Formula  Space group  Method  Result
Mg7H12F2  C2/m  HSE06 hybrid DFT  theoretical min. direct gap 5.66 eV; density 1.66 g cm⁻³; E_compound − E_competing phases 16 meV/atom
KWF6  Imm2  r2SCAN+U  cell volume per atom 17.2 Å³ per atom